Calculated properties

crystal, space group, functional, result
BeCr12GeO21, R-3, r2SCAN+U, calculated band gap 2.72 eV
Sn₅Sb₄Te₃, "P-3m1, no. 164", r2SCAN+rVV10, density 6.78 g/cm³; energy above competing phases 52 meV/atom; cohesive energy 3.10 eV/atom; states at Fermi level 0.52 per eV per atom
TiSiO₄, "Cmmm, no. 65", SevenNet-l3i5+D3(BJ) (machine-learned potential), volume 9.2 Å³/atom
Ba(BF₄)₂, "I4/m, no. 87", HSE06, calculated band gap 10.05 eV